First-principles data

- FeBiLaCaO6(001) slab (space group Pc), top layer a half-occupied layer of O, then O: r2SCAN work function 5.1 eV
- HfZr5Ru4 (space group P4/mmm), (110) surface, 9.1 Å film: PBEsol work function 4.2 eV
- Th4YN5(10-17) slab (space group R-3m): r2SCAN work function 2.3 eV
- IrMn5(10-10) slab (space group P-62m), 3.8 Å film: PBEsol (remark: doubtful) work function 4.2 eV
- trigonal V6C5(2-1-14) slab, top layer V6C5, then V6C5: r2SCAN work function 4.1 eV
- AlMgY(10-10) slab (space group P-62m), top layer Mg, then AlMgY: r2SCAN work function 3.5 eV
- Cu2Pd6Ge(10-10) slab (space group P-62m), 18.8 Å film: r2SCAN+D3(BJ)+SOC work function 4.7 eV
- LiNa14(001) slab (space group P42/mnm): r2SCAN work function 2.7 eV
- LaAu2GaSn (space group P4/nmm), (100) surface, 6.8 Å film: PBEsol work function 4.0 eV
- Cu3SrO4(110) slab (space group P4/mmm), top layer Cu2O2, then SrCuO2: r2SCAN work function 5.0 eV
- hexagonal FeGe (space group P6/mmm), (10-10) surface, ending in half a plane of FeGe over Ge: r2SCAN work function 4.5 eV
- In3Ca8(010) slab (space group P-1), top layer a half-occupied layer of Ca, then In and 2 Ca: r2SCAN work function 3.1 eV
- B2 ScAl (space group Pm-3m), (211) surface: r2SCAN+rVV10 work function 3.5 eV
- CrSc2B6(010) slab (space group Pbam), top layer a half-occupied layer of B, then a half-occupied layer of B and B: r2SCAN work function 4.4 eV
- Co3AlSi5 (space group C2/c), (310) surface, no spin: r2SCAN work function 5.0 eV
- NiPd2CuAu4 (space group P4/mmm), (112) surface: PBEsol work function 5.3 eV